Computed values

When avogadrite (KBF₄) [Pnma, orthorhombic] is calculated with r2SCAN, the bulk/shear modulus ratio is 2.36, the longitudinal elastic wave velocity (v_l) is 3.78 km s⁻¹, the shear wave velocity is 1.97 km s⁻¹, the v_m is 2.20 km s⁻¹, the θ_Debye is 276 K and the minimum lattice thermal conductivity is 0.76 W/(m K).
When Cu₇Ag [R3̄m, rhombohedral] is calculated with r2SCAN (remark: metallic, and in good metals electrons carry most of the heat), the bulk/shear modulus ratio is 3.03, the longitudinal elastic wave velocity (v_l) is 4.81 km s⁻¹, the shear wave velocity is 2.30 km s⁻¹, the v_m is 2.59 km s⁻¹, the θ_Debye is 334 K and the minimum lattice thermal conductivity is 0.98 W/(m K).
When InMoO₄ [Cmmm, orthorhombic] is calculated with r2SCAN+U, the bulk/shear modulus ratio is 2.37, the longitudinal elastic wave velocity (v_l) is 7.19 km s⁻¹, the shear wave velocity is 3.74 km s⁻¹, the v_m is 4.18 km s⁻¹, the θ_Debye is 543 K and the minimum lattice thermal conductivity is 1.6 W/(m K).
We ran r2SCAN on Ag₅AuF₈ [I4̄, tetragonal] and found that its bulk/shear modulus ratio is 5.00, its longitudinal elastic wave velocity (v_l) is 2.86 km s⁻¹, its shear wave velocity is 1.14 km s⁻¹, its v_m is 1.29 km s⁻¹, its θ_Debye is 159 K and its minimum lattice thermal conductivity is 0.49 W/(m K).
When α-Mg₂V₂O₇ is calculated with r2SCAN, the bulk/shear modulus ratio is 1.80, the longitudinal elastic wave velocity (v_l) is 7.24 km s⁻¹, the shear wave velocity is 4.09 km s⁻¹, the v_m is 4.55 km s⁻¹, the θ_Debye is 596 K and the minimum lattice thermal conductivity is 1.7 W/(m K).
When Y₅PSe₅ [C2/m, monoclinic] is calculated with r2SCAN+rVV10 (remark: metallic, and in good metals electrons carry most of the heat), the bulk/shear modulus ratio is 1.58, the longitudinal elastic wave velocity (v_l) is 5.04 km s⁻¹, the shear wave velocity is 2.95 km s⁻¹, the v_m is 3.27 km s⁻¹, the θ_Debye is 332 K and the minimum lattice thermal conductivity is 0.71 W/(m K).
We ran r2SCAN on La3RhAg [Cmcm] (remark: metallic, and in good metals electrons carry most of the heat) and found that its bulk/shear modulus ratio is 4.01, its longitudinal elastic wave velocity (v_l) is 2.87 km s⁻¹, its shear wave velocity is 1.24 km s⁻¹, its v_m is 1.40 km s⁻¹, its θ_Debye is 136 K and its minimum lattice thermal conductivity is 0.31 W/(m K).
We ran r2SCAN on La₃Cu₄Ge₂ [C2/m, monoclinic] (remark: metallic, and in good metals electrons carry most of the heat) and found that its bulk/shear modulus ratio is 2.24, its longitudinal elastic wave velocity (v_l) is 4.24 km s⁻¹, its shear wave velocity is 2.24 km s⁻¹, its v_m is 2.51 km s⁻¹, its θ_Debye is 268 K and its minimum lattice thermal conductivity is 0.62 W/(m K).
We ran r2SCAN on ScNbCr₄ [F4̄3m, cubic] (remark: metallic, and in good metals electrons carry most of the heat) and found that its bulk/shear modulus ratio is 0.93, its longitudinal elastic wave velocity (v_l) is 4.64 km s⁻¹, its shear wave velocity is 3.08 km s⁻¹, its v_m is 3.37 km s⁻¹, its θ_Debye is 407 K and its minimum lattice thermal conductivity is 0.99 W/(m K).
We ran r2SCAN+U on Zn₃Mn₂O₇ [Cmc2₁, orthorhombic] and found that its bulk/shear modulus ratio is 2.20, its longitudinal elastic wave velocity (v_l) is 7.38 km s⁻¹, its shear wave velocity is 3.92 km s⁻¹, its v_m is 4.38 km s⁻¹, its θ_Debye is 615 K and its minimum lattice thermal conductivity is 1.9 W/(m K).
When Ti5Fe4Zn [P4/mmm] is calculated with r2SCAN (remark: metallic, and in good metals electrons carry most of the heat), the bulk/shear modulus ratio is 1.70, the longitudinal elastic wave velocity (v_l) is 6.38 km s⁻¹, the shear wave velocity is 3.66 km s⁻¹, the v_m is 4.07 km s⁻¹, the θ_Debye is 510 K and the minimum lattice thermal conductivity is 1.4 W/(m K).
We ran r2SCAN on SrCaGa₂N₂ [P4mm, tetragonal] (remark: metallic, and in good metals electrons carry most of the heat) and found that its bulk/shear modulus ratio is 1.74, its longitudinal elastic wave velocity (v_l) is 5.22 km s⁻¹, its shear wave velocity is 2.98 km s⁻¹, its v_m is 3.31 km s⁻¹, its θ_Debye is 381 K and its minimum lattice thermal conductivity is 0.93 W/(m K).